Computed values

According to r2SCAN+U, FeLa3O7 (Cmcm) has an energy above the hull (EAH) of 99 meV/atom, a density of states at the Fermi level of 0.21 per eV per atom, a band-structure Sommerfeld coefficient γ_band of 5.5 mJ/(mol K²) and a D_calc of 6.28 g/cm3. At the r²SCAN level, TiAlY3S7 (P63) shows a 50 K vibrational entropy of 26 J/(mol K), a 100 K vibrational entropy of 96 J/(mol K), a 200 K vibrational entropy of 233 J/(mol K), a 298 K vibrational entropy of 335 J/(mol K), a 600 K vibrational entropy of 532 J/(mol K) and a 1000 K vibrational entropy of 682 J/(mol K).